derived from AMSET without the carriers' screening of phonons (r2SCAN's bands fitted to HSE06's, with spin-orbit coupling), and from the phonons' Boltzmann equation (r2SCAN) predicts that kesterite Ag2ZnGeS4 (space group I-4) has a peak n-type ZT at 600 K with the lattice thermal conductivity scaled from 300 K of 0.54.

derived from AMSET without the carriers' screening of phonons (r2SCAN's bands fitted to HSE06's, with spin-orbit coupling), and from the phonons' Boltzmann equation (r2SCAN+rVV10) predicts that Ag₂MgSiTe₄ (space group I-42m) (temperature: 300) has a peak n-type ZT at 600 K with the lattice thermal conductivity scaled from 300 K of 0.71.